Calculated properties

| Crystal | Space group | Method | Remark | Formation enthalpy [eV per atom] |
|---|---|---|---|---|
| TiTa2O6 | P4_2/mnm, no. 136 | r²SCAN+U | - | -3.1 |
| AgZnInTe3 | Cm, no. 8 | DFT-r2SCAN | - | -0.4 |
| C4H4I2 | P-1, no. 2 | MS-PBEl | doubtful: it includes the strain energy of another functional's geometry | 0.1 |
| Ba2CaTi3F18 | Immm, no. 71 | DFT-r2SCAN | - | -3.9 |
| TaV8W3 | P3m1 | DFT-r2SCAN | - | -0.1 |
| NiMoCl6 | R-3, no. 148 | r²SCAN+U+rVV10 | - | -1.0 |
| KAg3Mg4F12 | Im-3, no. 204 | DFT-r2SCAN | - | -3.0 |
| PtAgCu | I4mm, no. 107 | DFT-HSE06 | - | -0.1 |
| Sb4TeSe3Cl4 | P3m1, no. 156 | r²SCAN+D3(BJ) | - | -0.6 |
| CsRbHfO3 | C2/c, no. 15 | DFT-r2SCAN | - | -2.7 |
| MnFe8 | R-3, no. 148 | DFT-r2SCAN | - | 0.1 |
| BiGaAlAs3 | C2221 | DFT-r2SCAN | - | -0.2 |
| Nb2PN | P6_3/mmc, no. 194 | PET-OMat-S (machine-learned potential) | - | -0.9 |
| Ca2Pd4Sn3Ge | P-4m2 | DFT-r2SCAN | - | -0.7 |
| CaTcF6 | R-3 | DFT-r2SCAN | - | -2.9 |
| W2Mn4GeSi | P4/mmm, no. 123 | PET-OMat-S (machine-learned potential) | - | -0.2 |
| BaNiBiAs | P4/nmm | r²SCAN+rVV10 | - | -0.7 |
| SrSnSe2 | Cm, no. 8 | r²SCAN+rVV10 | - | -1.4 |
| Pd3S | Cmcm, no. 63 | DFT-r2SCAN | - | -0.3 |
| spinel LiTi2O4 | Fd-3m | DFT-r2SCAN | - | -3.1 |
| Ti3IrPt2Si3 | P3m1, no. 156 | DFT-r2SCAN | - | -0.6 |
| Zn5S4Te | I-4 | r²SCAN+rVV10 | doubtful: it includes the strain energy of another functional's geometry | -0.9 |
| Mg2NbN3 | C2/c, no. 15 | DFT-HSE06 | - | -1.1 |
| Ca2Rh2Sb | C2/c, no. 15 | DFT-r2SCAN | - | -0.8 |
| Cd3Mg2Te5 | Imm2, no. 44 | rev-vdW-DF2 | doubtful: it includes the strain energy of another functional's geometry | -0.6 |
| Sr3Sc2ZrO9 | P-3m1, no. 164 | MACE-MPA-0 (machine-learned potential) | - | -3.1 |
| NbW2Se4Te2 | P3m1, no. 156 | mBEEF | doubtful: it includes the strain energy of another functional's geometry | -0.4 |
| YPd2As2 | P-3m1, no. 164 | DFT-PBEsol | - | -0.8 |
| NaAgMoO4 | Pnma, no. 62 | DFT-r2SCAN | - | -1.8 |
| LaMgCu10 | Pmmm, no. 47 | DFT-r2SCAN | - | -0.1 |
| Zn2Ge2Bi3As | C2 | DFT-HSE06 | - | 0.0 |
| BaSr2Hf6N9 | P-31m, no. 162 | DFT-r2SCAN | - | -1.7 |